Q: What does r²SCAN+rVV10 give for SrInI3 [Cmcm]?
A: The hole effective mass along [100] is 1.4 m0, the b-axis hole mass mh,b is 1.6 m0 and the hole effective mass along c is 2.5 m0.

Task: estimate the r²SCAN result for eta-Mn3N2 [I4/mmm, #139] (remark: metallic, and in good metals electrons carry most of the heat).
Answer: electronic thermal conductivity at room temperature from the Wiedemann–Franz law (PBEsol) 12 W/m-K, K/G 1.49, longitudinal acoustic velocity 6.58 km/s, transverse elastic wave velocity vt 3.92 km/s, mean sound velocity vm 4.34 km/s, TD 589 K and minimum lattice thermal conductivity 1.7 W/m-K

Q: What does r²SCAN give for the (021) surface of FeIr2 [Cmcm] (ending in Fe over Ir)?
A: The out-of-plane displacement of outer iron atoms (positive away from the slab centre) is -0.17 Å.

Task: estimate the r²SCAN result for Cs2PaF7 [C2/c].
Answer: ∂Eg/∂p -27.3 meV/GPa, computed volume deformation potential of the band gap aV 0.95 eV, computed direct band gap deformation potential ∂Eg,dir/∂ln V 0.95 eV and incompressibility K 34.9 GPa

Q: What does PBEsol+SOC give for LaAlCl6 [Fm-3m] (remark: doubtful)?
A: The hole effective mass (harmonic mean over directions) is 1.803 m0.

Task: estimate the r²SCAN result for Al3 Sc2 Zr3 [Pm, #6].
Answer: 3d-projected local density of states at the Fermi level per eV per scandium atom 0.70, 4d-projected local density of states at the Fermi level per eV per zirconium atom 0.78 and 3p-projected local density of states at the Fermi level per eV per aluminum atom 0.24

Task: estimate the PBEsol result for Cu1 La1 S3 Sn1 [P2_1/m, #11].
Answer: computed direct gap Eg,dir 1.526 eV

Task: estimate the r²SCAN+rVV10 shifted to the HSE06 gap result for C2H2CdClN3 [C2/c, #15].
Answer: refractive index nb at 589 nm 1.82, n(589 nm) nearly ⊥ ab 1.84 and index of refraction at 6° to the a-axis for a wavelength of 589 nm 1.85

Q: What does r²SCAN give for Mn1 Sb2 Yb1 [P4/nmm, #129]?
A: The centroid of the occupied Sb 5s PDOS (EF = 0) is -9.56 eV, the 5p orbital population per Sb atom (occupied states) is 3.7 and the centroid of the occupied Sb 5p PDOS (EF = 0) is -2.97 eV.

Q: What does r²SCAN give for Al1 Ba2 Np1 S6 [Fm-3m, #225]?
A: The Fermi-level density of states is 0.17 per eV per atom.

Q: What does HSE06 give for Ag1 Cl8 H2 Sb1 [C2/m, #12]?
A: The computed VBM–CBM gap is 2.29 eV.

Q: What does r²SCAN give for AgHfGeO5 [C2/c]?
A: The site-averaged Ag spin moment (incl. induced contributions) is 1 Bohr magnetons.

Task: estimate the r²SCAN+rVV10 with HSE06 band edges result for H in an interstitial position (H_i) in Au2 Ba1 S4 Sn1 [C222_1, #20] (in the growth environment that most promotes this defect).
Answer: energy of formation for net charge +1 with the electron chemical potential at the VBM 0.95 eV, energy of formation for net charge 0 with the electron chemical potential at the VBM 1.75 eV and energy of formation for net charge -1 with the electron chemical potential at the VBM 2.81 eV

Q: What does r²SCAN give for Cu1 Eu1 S3 Sc1 [Cmcm, #63]?
A: The E_f is -1.85 eV atom⁻¹.

Task: estimate the r²SCAN+rVV10 result for C9H16ClCuNO8 [P-1, #2].
Answer: electron density-of-states effective mass 13 m0, effective density of states for electrons at room temperature 1.2e+21 cm⁻³, ΔE to next CB (same spin) 0.01 eV, absolute energy difference between the majority- and minority-spin conduction band edges 0.74 eV, hole effective mass 31 m0 and mdh* 6.7 m0

Q: What does AM05 give for TaCuGa2 [P4/mmm]?
A: The volume is 14.3 Å3/atom.

Q: What does r²SCAN+rVV10 with HSE06 band edges give for the Te self-interstitial (Te_i) in Be1 Te4 Zn3 [I-42m, #121] (in the growth environment that most promotes this defect) (remark: further charges may be stable)?
A: The midgap formation energy is 2.85 eV.

Task: estimate the r²SCAN result for As1 Ge2 S3 Y6 [C2/m, #12].
Answer: bulk modulus K 80 GPa

Task: estimate the HSE06 result for the P–C complex (P_C–C_i) in C [Fd-3m, #227] (remark: P_C–C_i(0) is lower with its parts further apart).
Answer: binding energy Eb (neutral pair from neutral constituents, positive if bound) 3.65 eV

Q: What does r²SCAN give for Ca2Ni2Rh [Immm]?
A: The Re(ε) at 633 nm is 1.3 and the imaginary dielectric function ε2(633 nm) is 20.

Q: What does WC give for Lu1 Po1 [P6_3/mmc, #194]?
A: The single-crystal elastic constant C33 is 98.55 GPa, the single-crystal elastic constant C44 is 31.57 GPa, the polycrystalline Poisson's ratio ν (Hill average) is 0.301, the polycrystalline longitudinal sound velocity is 2.964 km/s, the polycrystalline transverse sound velocity is 1.581 km/s and the Debye characteristic temperature from elastic data is 170.1 K.

Q: What does r²SCAN+rVV10 with HSE06 band edges give for P63/mmc MnTe(11-20) on I41/a ZrGeO4(112), fit 2?
A: The valence-band offset (film minus the substrate) is 4.63 eV and the conduction-band offset (film minus the substrate) is -0.127 eV.

Q: What does r²SCAN give for rhombohedral BaBiO3 [R-3] (+0.75% biaxial strain in the (11-20) plane) (remark: doubtful: the cells may differ in a second way, such as a distortion that only some of them made, so their differences needn't come from the stated change)?
A: The out-of-plane strain ε⊥ for the (11-20) orientation is -1.198 %.

Task: estimate the r²SCAN result for Ba2 In1 O6 Pt1 [Fm-3m, #225].
Answer: average net Bader charge per Ba atom 1.59 e, average net Bader charge per Pt atom 1.81 e, average net Bader charge per In atom 2.04 e and average net Bader charge per O atom -1.17 e

Q: What does r²SCAN give for Gd1 In3 S6 [P2_1/m, #11]?
A: The effective DOS Nv (T = 300 K) is 6.9e+19 cm⁻³, the spacing between the uppermost valence band and the next one of like spin is 0.27 eV and the ΔE to VB top of opposite spin is 0.04 eV.

Task: estimate the r²SCAN result for C2 Hf1 N2 W2 Zr1 [C2/m, #12].
Answer: volume 11.3 Å3/atom

Task: estimate the r²SCAN result for Pd_Ni at the NiSi0.5Ge0.5(010)/Si0.5Ge0.5(001) interface (incorporated dose: 1.62x10^14 at/cm2) (remark: an idealized interface; this method failed its lab check).
Answer: electron Schottky barrier height 0.52 eV and p-type SBH 0.08 eV

Q: What does r²SCAN+rVV10 give for W(110) on LiYF4(101) (scheelite structure)?
A: The equilibrium interface separation deq is 2.21 Å.

Q: What does r²SCAN+rVV10 with HSE06 band edges give for the Te self-interstitial (Te_i) in NaCl-type BaTe?
A: The double donor level (1+/2+) above Ev is 0.27 eV, the double donor level (1+/2+) below Ec is 2.03 eV, the donor level (0/1+) above Ev is 0.29 eV and the donor level (0/1+) below Ec is 2.01 eV.

Q: What does r²SCAN give for Al1 As1 O1 V1 [P4/nmm, #129]?
A: The principal component of the electric field gradient at the oxygen site is -1.15 ×10²¹ V/m², the η of the EFG at O is 0.00, the absolute value of the nuclear quadrupole coupling constant of oxygen is 0.710 MHz and the highest nuclear quadrupole resonance frequency of oxygen is 0.213 MHz.

Task: estimate the r²SCAN result for Ir1 Sr2 [C2/m, #12].
Answer: imaginary dielectric function ε2 (interband only) at 0.5 eV 34, imaginary dielectric function ε2 (interband only) at 0.75 eV 21, imaginary dielectric function ε2 (interband only) at 1 eV 17, imaginary dielectric function ε2 (interband only) at 1.25 eV 17, imaginary dielectric function ε2 (interband only) at 1.5 eV 15 and imaginary dielectric function ε2 (interband only) at 2 eV 11

Task: estimate the r²SCAN+rVV10 result for Au1 Ca2 Si1 [R3m, #160].
Answer: 5d orbital population per Au atom (occupied states) 9.7, centroid of the occupied Au 5d PDOS (EF = 0) -5.59 eV, 3p orbital population per Si atom (occupied states) 3.9 and centroid of the occupied Si 3p PDOS (EF = 0) -2.71 eV